First-principles data

Formula	Symmetry	Theory	Remark	Undoped conductivity over relaxation time (c, 300 K) [×10¹⁸ per Ω m s]	Undoped conductivity over relaxation time (c, 600 K) [×10¹⁸ per Ω m s]	Undoped conductivity over relaxation time (c, 900 K) [×10¹⁸ per Ω m s]
In2Te3	Imm2, No. 44	r²SCAN + SOC	The undoped crystal's own electrons and holes change the coefficient by 10 μV/K or more up to 10¹⁸ per cm³ at 600 K and up to 10¹⁹ at 900 K, and the second set's often at heavier doping and lower temperature too. Those values, of which some even have their sign reversed, hang on the gap, and on giving electrons and holes the same relaxation time. r2SCAN usually makes a gap too narrow. HSE06 gives these bands a gap of 0.86 eV	2.8e-05	0.018	0.21